Simulation summary

| compound | space group | functional | result |
|---|---|---|---|
| SrCuPF | P4/nmm | r²SCAN+rVV10 | width of the clear window above the lowest plasmon 0.37 eV; width of the hyperbolic range of photon energy 1.38 eV; chroma C* 13; lightness L* 49; redness a* -11; yellowness b* -6 |
| Au2SnF8 | P-1 | r²SCAN+rVV10 | volume 14.2 Å³/atom |